Calculated properties

Crystal & Symmetry & Theory & Result \\
\hline
LaOs2Al2C & P4/mmm & r2SCAN & unit cell volume (6 atoms) 98.52 Å³ \\
Ag₂TeCl₆ & R3̄ & rev-vdW-DF2 & unit cell volume (hexagonal axes) 683.9 Å³; number of formula units Z 3 \\
BiHf₇Si₇BO₃₂ & Pmm2 & r²SCAN+rVV10 & unit cell volume (Z = 1) 509.3 Å³ \\
stannite-type Cu₂HgGeTe₄ & - & PBEsol & unit cell volume 447.4 Å³; number of formula units Z 2 \\
cobalt & Fm3̄m & r2SCAN & unit cell volume (4 atoms) 43.33 Å³ \\
RbYO₂ & R3̄m & PBEsol & unit cell volume (hexagonal axes, Z = 3) 200.7 Å³ \\
PuMn2Ge2 & I4/mmm & r2SCAN & unit-cell volume (10 atoms) 185.1 Å³ \\
HfMn₄Si₃ & Cmcm & r2SCAN & conventional cell volume (32 atoms) 428.8 Å³ \\
In₂BAs₃ & Imm2 & r2SCAN & cell volume V 273.5 Å³; number of formula units Z 2; volume per atom 22.79 Å³ \\
Be & P63/mmc & PBEsol & conventional cell volume 15.68 Å³; number of atoms in the cell 2; volume per atom 7.842 Å³ \\
TlBa₂₄N₈F₂₃ & Cm & r²SCANh & unit cell volume (112 atoms) 2594 Å³ \\
niobium diarsenide & C2/m & PET-OMAD-S (machine-learned potential) & volume of the unit cell (12 atoms) 213.2 Å³ \\
W₅SiN₆ & P3m1 & MACE-MPA-0 (machine-learned potential) & volume of the conventional unit cell (12 atoms) 138.0 Å³ \\
GaB₄N₃P₂ & R3m & PBEsol & unit cell volume (hexagonal axes, 30 atoms) 278.9 Å³ \\
titanium dioxide & P6₂22 & PBEsol & cell volume V 177.8 Å³; number of formula units Z 3 \\
strontium carbonate & Ama2 & PBEsol & cell volume (20 atoms) 279.5 Å³ \\